Simulation summary

r²SCAN predicts that CuGaGe2N4 (I-4) has a donor level depth E_C − E_D (hydrogenic model) of 19.0 meV, an effective Bohr radius of a hydrogenic donor of 33.5 Å and a static permittivity ε_s in the screened Coulomb potential of a point charge of 11.3.

r²SCAN predicts that Mg2TaN3 (C2/m) has a donor level depth E_C − E_D (hydrogenic model) of 2.9 meV, an effective Bohr radius of a hydrogenic donor of 47.7 Å and a static permittivity ε_s in the screened Coulomb potential of a point charge of 51.9.